Within PBEsol, the (10-10) surface of 2H-SiC [P63mc] (13.3 Å film, hydrogen-capped) is found to have a surface energy relative to the bulk and H2 molecules of 0.010 J/m².

The (110) surface of SnSiGe2 [I-42d] (4.2 Å film, hydrogen-capped) was studied in PBE, where its surface energy relative to the bulk and H2 molecules equals 0.312 J/m².